Simulation summary

VMo3 (space group No. 225) | r2SCAN+DMFT at 600 K with a fixed double counting | smaller of the magnetic-ion shares of the valence and conduction band edge states in DMFT, taken as 0 when no gap exists or a wide band sets it: 0.00 %
Ti2Sn (space group No. 139) | rev-vdW-DF2 | wavenumber of the lowest-lying optical phonon at the Brillouin zone centre (negative if imaginary): 176.4 cm-1
Ba3Ge2Bi3 (space group C2/m) | r2SCAN+rVV10 | Bi 6s-band center vs. E_F (occupied states): -10.59 eV | 6p-projected electron count per Bi site in the occupied bands: 4.0 | Bi 6p-band center vs. E_F (occupied states): -2.02 eV
Mo (space group Im-3m), Mn migration by the vacancy mechanism, bcc, on Mo's site, paired with a vacancy of Mo | r²SCAN | 3D migration energy barrier E_m: 1.48 eV | energy at the top of the highest solute-atom jump: 0.93 eV | activation energy for diffusion (E_a): 4.47 eV | monovacancy formation energy: 3.07 eV | vacancy–solute binding energy (positive values indicate attraction): 0.08 eV